Compound	Symmetry	Case	expt.	Functional	Computed energy band gap [eV]
cubic SrTiO3	-	at 3 GPa	SrTiO3 (Pm-3m) at ambient pressure: band gap 3.2 eV (298 K)	PBE	1.84
AgAlS2	P3m1	+0.75% uniaxial strain along [0001]	unstrained AgAlS2 (chalcopyrite, I-42d): band gap 3.13 eV	GW (G₀W₀@PBE)	2.75
Ti3HfCN3	P4mm, No. 99	-	-	r²SCAN+SOC	0.00
Li2Sb	P-62c, No. 190	-	-	r²SCAN	0.00
TaTiC	P3m1, No. 156	on the lattice of TaVC	-	PBE	0.00
KSb	P21/c	-	band gap 0.9 eV	HSE06	1.23
BeZn2S3	P3m1, No. 156	+2% biaxial strain in the (10-10) plane	-	B3LYP	4.21
SrHfTeO6	P312, No. 149	-	-	HSE06	4.61
ZrO2	P42/nmc, No. 137	-	band gap 5.8 eV (tetragonal)	HSE06@PBE	6.12
CsRbPtAs2	Cmcm, No. 63	-	-	HSE06 with spin-orbit coupling	1.54
Fr4SnPo2Se	Cmc21, No. 36	-	-	HSE06	2.27
NaPbSnH	P3m1, No. 156	-	-	r²SCAN	0.34
CsAgO2	Cmcm, No. 63	-	-	HSE06	2.78
CsPoF5	P4mm, No. 99	-	-	r²SCAN	4.46
Sb2OCl8	P-1, No. 2	-	-	r²SCAN+D4	2.06
Ni3PtAl4	Im-3m, No. 229	-	-	LDA	0.00